When Fm-3m KCl(100) on P21/c LaVO4(001) is calculated with r²SCAN+rVV10, the ideal work of separation (W_sep) is 0.375 J/m^2, the shortest nearest-neighbor distance across the interface is 2.74 angstrom and the dipole potential step across the interface is -1.01 eV. When Fd-3m LiZn(111) on P21/c BaO2H2(001) is calculated with r²SCAN+rVV10 (remark: this method failed a lab check: work of separation), the ideal work of separation (W_sep) is 0.95 J/m^2. We ran r²SCAN+rVV10 on I4/mmm MoSi2(001) on Pnma NiSi(001) and found that its ideal work of separation (W_sep) is 3.08 J/m^2, its shortest nearest-neighbor distance across the interface is 2.27 angstrom and its contact potential difference V_CPD is 0.02 eV. We ran r²SCAN+rVV10 on CoSn2(110) grown on BaSiO3(001) (remark: this method failed a lab check: work of separation) and found that its ideal work of separation (W_sep) is 0.736 J/m^2. We ran r²SCAN+rVV10 on AlAs(100) grown on tetragonal HfO2(001) and found that its ideal work of separation (W_sep) is 1.05 J/m^2, its shortest nearest-neighbor distance across the interface is 1.81 angstrom and its dipole potential step across the interface is 0.837 eV. When Si2CN4(100) grown on TiO2(100) (P42/mnm) is calculated with r²SCAN+rVV10, the ideal work of separation (W_sep) is 1.55 J/m^2, the shortest nearest-neighbor distance across the interface is 1.66 angstrom and the dipole potential step across the interface is 0.309 eV. We ran r²SCAN+rVV10 on Cmcm V2B3(010) on P6/mmm YB2(10-11) and found that its ideal work of separation (W_sep) is 3.83 J/m^2, its shortest nearest-neighbor distance across the interface is 1.79 angstrom and its contact potential difference V_CPD is 0.59 eV. When CuAlS2(110) grown on BaF2(110) is calculated with r²SCAN+rVV10, the ideal work of separation (W_sep) is 0.862 J/m^2, the shortest nearest-neighbor distance across the interface is 1.72 angstrom and the dipole potential step across the interface is 2.90 eV.